Simulation summary

crystal; space group; case; method; remark; result
cubic CaLaZn₄; F4̄3m; -; DFT-r2SCAN; -; "wavelength (dip in reflectance) 630 nm; reflectance (dip in reflectance) 65 %"
Zr₅Al₃C(101̄0) [P6₃/mcm] on an AgAlS₂(101) [I4̄2d] substrate; -; -; r2SCAN+rVV10 with HSE06 band edges; this method failed a lab check: a barrier's change between two metals on one substrate; "electron barrier 0.984 eV; hole barrier 2.21 eV"
wurtzite-stannite Ag₂S₄SiZn; -; -; PET-OMat-S (machine-learned potential); -; energy of formation -0.50 eV/atom
orthorhombic F₄Pd; Fdd2; F 1s XPS peak, reference: LiF, in space group 225; DFT-r2SCAN; -; "binding energy shift 0.22 eV; initial state part of the shift 2.73 eV; screening part of the shift -2.51 eV"
tetragonal BeTe₂Zn(110); I4̄2d; atoms: as cut; HSE06, as a correction to r2SCAN+rVV10; -; "surface ionisation energy by HSE06 5.21 eV; surface electron affinity by HSE06 2.53 eV"
tetragonal Fe₄LiN₄; I4/m; double counting: fixed, bands: r2scan, kelvin: 600; r2SCAN+DMFT at 600 K with a fixed double counting, paramagnetic; -; "paramagnet's gap by DMFT 0.0 eV; paramagnet's largest lasting local moment along one axis by DMFT 0.99 μB; largest instantaneous local moment along one axis by DMFT 2.15 μB"
non-crystalline Si₂₄.₃Y₈.₁B₂.₈O₆₄.₉; -; -; r2SCAN+rVV10; a learned potential made the glass; "density 2.986 g/cm³; Young's modulus 68.283 GPa; mean coordination of the cations 4.375; mean bond length 1.825 Å; formation energy -3.127 eV/atom"
Sr2Pd2SbAs; C2/m; -; DFT-HSE06; -; computed band gap 0.00 eV